First-principles data

compound; space group; system; theory; remark; result
tetragonal ZnSnAs₂ (101) grown on tetragonal CuInSe₂ (101), coincidence cell 2; -; -; r²SCAN+rVV10; -; "W_sep 0.76 J m⁻²; d_min across the interface 2.46 angstrom; dipole-induced energy shift at the interface -0.20 eV"
Zn₂SeS; R3m; point defect v_Se; r²SCAN with HSE06 band edges; -; "ZPL energy for hole capture by the +1 charge state 1.67 eV; Franck-Condon shift dFC for capture of a hole by a center of charge +1 1.27 eV; mean phonon energy ħω for hole capture at q = +1 14 meV; Huang–Rhys factor (lower bound) for hole capture in the +1 charge state 88.4; classical hole capture barrier (q = +1) 0.03 eV"
Be₂SnGeP₂As₂; C2; -; PET-MAD-S 1.6 (machine-learned potential); -; "G_Hill 49.84 GPa; modulus of elasticity (Hill average) 121.6 GPa; highest zone-center phonon frequency of the computed cell 563.1 1/cm; enthalpy of mixing ΔH_mix from the I212121 end members BeSnPAs and BeGePAs 9.917 meV per atom; Poisson's ratio from the Hill-averaged bulk and shear moduli 0.220; longitudinal sound speed in the polycrystalline material 5.616 km s⁻¹"
Y₂MgCo; P4/mmm; -; r2SCAN meta-GGA; -; "plasma frequency 3.34 eV; r.m.s. Fermi speed 5.41 ×10⁵ m/s; interconnect figure of merit ρλ 25.8 ×10⁻¹⁶ Ω m²; ωp,min 2.64 eV; Drude plasma energy (maximum over directions) 3.64 eV; product of bulk resistivity and mean free path (ρ0λ) along the optimal axis 21.5 ×10⁻¹⁶ Ω m²"
BiNbSb₂Te₆; P1; -; r²SCAN+rVV10; -; "ρ 6.81 g/cm3; energy above the convex hull of competing phases 33 meV per atom; cohesive energy per atom 3.25 eV atom⁻¹; electronic density of states at the Fermi level N(EF) 0.18 per eV per atom"
NaAlSe₂; I4/mcm; -; WC; -; formation enthalpy -1.08 eV atom⁻¹
Y₂Pt₄AlSi₃; P-4m2; -; r2SCAN meta-GGA; -; "first-neighbor distance r(Pt–Si) 2.36 angstrom; first-neighbor distance r(Pt–Al) 2.48 angstrom; first-neighbor distance r(Y–Pt) 3.16 angstrom"
C₄H₂N₂NiO₅S; P2₁; -; HSE06 hybrid DFT; -; calculated smallest direct gap 3.86 eV
orthorhombic Cu₂SnTe₃ (010) grown on C-type Lu₂O₃ (110); -; -; r²SCAN+rVV10; this method failed a lab check: work of separation; W_sep 0.54 J m⁻²
Tl₂CuHgCl₆; C2/m; -; r²SCAN+U+rVV10; -; "first-neighbor distance r(Cu–Cl) 2.29 angstrom; first-neighbor distance r(Hg–Cl) 2.35 angstrom; first-neighbor distance r(Tl–Cl) 3.15 angstrom"
CoPd₄Cu₃; Im-3m; -; r2SCAN meta-GGA; -; "ρ 10.55 g/cm3; energy above the convex hull of competing phases -2 meV per atom; cohesive energy per atom 4.20 eV atom⁻¹; electronic density of states at the Fermi level N(EF) 0.49 per eV per atom"
La₂MgIn₉; P4/mmm; -; r2SCAN meta-GGA; -; "elastic shear modulus 23.8 GPa; modulus of elasticity 61.8 GPa; Poisson's ratio (μ) 0.30; ρ 7.07 g/cm3; bulk modulus B 51.5 GPa; A^U 0.65"